{"formula": "MgIrCuSn", "sg": "F-43m, #216", "xc": "r2SCAN+rVV10", "bandwidth of hyperbolic dispersion [eV]": 0.00, "C* (CIE L*C*h)": 13, "L*": 68, "CIELAB red–green component": 0.00, "CIELAB yellow-blue coordinate b*": -13, "lowest of the three principal plasma energies [eV]": 6.84}
{"formula": "Ca2Cu", "sg": "Pnma, #62", "xc": "r2SCAN+rVV10", "bandwidth of hyperbolic dispersion [eV]": 0.00, "C* (CIE L*C*h)": 10, "L*": 87, "CIELAB red–green component": -2, "CIELAB yellow-blue coordinate b*": 10, "lowest of the three principal plasma energies [eV]": 3.21}